r²SCAN+U run on BiCrNbO6 (Cmm2), T = 600 K finished: third-order anharmonic force in classically sampled thermal configurations as a percent of the harmonic force = 20, Γ_4ph as a percentage of Γ_total for heat-carrying phonons = 19, Wigner coherence term as a percentage of total κ_L = 33
r²SCAN+rVV10 run on IrSbS4 (C2/m), T = 600 K finished: third-order anharmonic force in classically sampled thermal configurations as a percent of the harmonic force = 19, Γ_4ph as a percentage of Γ_total for heat-carrying phonons = 8, Wigner coherence term as a percentage of total κ_L = 1
r²SCAN+U run on BaFe2(SeO3)4 (P2/c), at 300 K finished: third-order anharmonic force in classically sampled thermal configurations as a percent of the harmonic force = 16, Γ_4ph as a percentage of Γ_total for heat-carrying phonons = 25, Wigner coherence term as a percentage of total κ_L = 29
r²SCAN+rVV10 run on CsSr2Cl5 (Immm), at 300 K finished: third-order anharmonic force in classically sampled thermal configurations as a percent of the harmonic force = 25, Γ_4ph as a percentage of Γ_total for heat-carrying phonons = 19, Wigner coherence term as a percentage of total κ_L = 15
r2SCAN run on BaSr2GaO4F (I4/mcm), T = 300 K finished: third-order anharmonic force in classically sampled thermal configurations as a percent of the harmonic force = 17, Γ_4ph as a percentage of Γ_total for heat-carrying phonons = 9, Wigner coherence term as a percentage of total κ_L = 14
r²SCAN+rVV10 run on Cu2Ga2Te3Se (C2), T = 300 K finished: third-order anharmonic force in classically sampled thermal configurations as a percent of the harmonic force = 21, Γ_4ph as a percentage of Γ_total for heat-carrying phonons = 14, Wigner coherence term as a percentage of total κ_L = 1
r²SCAN+U run on Bi2FeAlO6 (R3), at 300 K finished: third-order anharmonic force in classically sampled thermal configurations as a percent of the harmonic force = 13, Γ_4ph as a percentage of Γ_total for heat-carrying phonons = 13, Wigner coherence term as a percentage of total κ_L = 15
r2SCAN run on MnGa (R-3m), T = 600 K finished: third-order anharmonic force in classically sampled thermal configurations as a percent of the harmonic force = 26, Γ_4ph as a percentage of Γ_total for heat-carrying phonons = 15, Wigner coherence term as a percentage of total κ_L = 42
r2SCAN run on CaSnRuO6 (P-31c), T = 300 K finished: third-order anharmonic force in classically sampled thermal configurations as a percent of the harmonic force = 17, Γ_4ph as a percentage of Γ_total for heat-carrying phonons = 5, Wigner coherence term as a percentage of total κ_L = 8
r2SCAN run on CaNbSi2O7 (C2), at 300 K finished: third-order anharmonic force in classically sampled thermal configurations as a percent of the harmonic force = 14, Γ_4ph as a percentage of Γ_total for heat-carrying phonons = 14, Wigner coherence term as a percentage of total κ_L = 10
r2SCAN run on NaBaZrF7 (Pnma), T = 300 K finished: third-order anharmonic force in classically sampled thermal configurations as a percent of the harmonic force = 18, Γ_4ph as a percentage of Γ_total for heat-carrying phonons = 11, Wigner coherence term as a percentage of total κ_L = 31
r²SCAN+U run on Ba4NiO6 (R-3c), T = 600 K finished: third-order anharmonic force in classically sampled thermal configurations as a percent of the harmonic force = 23, Γ_4ph as a percentage of Γ_total for heat-carrying phonons = 9, Wigner coherence term as a percentage of total κ_L = 22